Calculated properties

* AcAs (Fm-3m), temperature: 600, carriers: holes, doping: 19: r²SCAN p-type power factor anisotropy at 600 K (AMSET, best-axis peak over worst-axis value at the same doping) 1.0, peak p-type ZT at 600 K with an assumed lattice thermal conductivity 0.79, hole deformation potential 2.8 eV, AMSET input high-frequency relative permittivity 13.4, zero-frequency dielectric constant ε(0) given to AMSET 39.4